Calculated properties

| formula | space group | system | theory | remark | result |
|---|---|---|---|---|---|
| RaPbSn | P3m1, No. 156 | - | DFT-r2SCAN | - | formation energy -0.58 eV per atom |
| Sr$_2$Bi$_2$O$_2$S$_3$ | C2/m, No. 12 | - | DFT-r2SCAN | without LO-TO splitting | highest zone-center phonon frequency 581 cm⁻¹ |
| Cs$_2$BaNb$_2$O$_7$ | C2/m, No. 12 | - | DFT-r2SCAN | - | electron mass (along a) 0.46 m_e; electron mass (along b) 0.62 m_e |
| Au | I4/mmm, No. 139 | - | TPSS | - | density of states within about 0.2 eV of the Fermi level 0.284 states/eV per atom; mean Fermi velocity 13.79 10⁵ m/s |
| Sr$_2$ZnCuO$_4$ | Amm2, No. 38 | - | SevenNet-0 (machine-learned potential) | - | formation energy -1.87 eV per atom |
| Mn3(BO3)2 | Pnnm | at 300 K | r²SCAN+U | - | lattice thermal conductivity within one 100 nm grain (a) 3.3 W/(m K); lattice thermal conductivity within one 100 nm grain (b) 3.4 W/(m K); lattice thermal conductivity within one 100 nm grain (c) 2.9 W/(m K) |
| ZrSe$_2$ | P2$_1$/m, No. 11 | - | DFT-r2SCAN | - | elastic constant (C44) 27.4 GPa; elastic constant (C55) 30.6 GPa; elastic constant (C66) 41.7 GPa; elastic constant (C15) -11.4 GPa; elastic constant (C25) 2.0 GPa; elastic constant (C35) -12.2 GPa |
| m-ZrO$_2$ | - | pair made of Sc substituting for Zr and N substituting for O ($\mathrm{Sc_{Zr}}$–$\mathrm{N_{O}}$) | DFT-r2SCAN | the host may rearrange around N_O–Sc_Zr(+3) | binding energy (positive if they attract) (N_O(+4) + Sc_Zr(-1) → N_O–Sc_Zr(+3)) 1.24 eV |
| La2Mg4RuCu | Amm2 | - | DFT-r2SCAN | - | formation energy -0.19 eV per atom |
| SrMgSn | P6$_3$mc, No. 186 | - | DFT-r2SCAN | - | mean Bader charge (Sr) 1.31 e; mean Bader charge (Mg) 1.31 e; mean Bader charge (Sn) -2.63 e |
| HfW3S6Te2 | P3m1 | - | r²SCAN+D3(BJ) | - | lowest optical phonon at the zone centre (negative if imaginary) 13.83 cm⁻¹ |
| Ba2CaGa2P4 | C2/m | at 300 K | r²SCAN+rVV10 | - | lattice thermal conductivity within one 100 nm grain (a) 1.5 W/(m K); lattice thermal conductivity within one 100 nm grain (b) 3.2 W/(m K); lattice thermal conductivity within one 100 nm grain (c) 1.4 W/(m K) |
| Ca(NH$_2$)$_2$ | P2$_1$/c, No. 14 | hole-type charge carriers | r²SCAN with spin–orbit coupling | - | Seebeck coefficient at 300 K (doping 1e+18 per cm³) 691 μV/K; Seebeck coefficient at 300 K (doping 1e+19 per cm³) 493 μV/K; Seebeck coefficient at 300 K (doping 1e+20 per cm³) 299 μV/K; Seebeck coefficient at 300 K (doping 1e+21 per cm³) 136 μV/K |
| Te-Si glass (37 at.% Si, balance Te) | - | - | r²SCAN+rVV10 | a learned potential made the glass; this method failed its lab check; its conductivities tend to be low | Allen-Feldman thermal conductivity (600 K) 0.125 W/(m K) |
| V5MoSb2 | P-4m2 | - | DFT-r2SCAN | - | absorption of a small sphere in water (400 to 700 nm) 9.7 μm²/μm³; absorption of a small sphere in water (700 to 1350 nm) 3.0 μm²/μm³ |
| HfPd$_2$Ag | P4/mmm, No. 123 | - | LDA (VWN) | - | computed band gap 0.00 eV |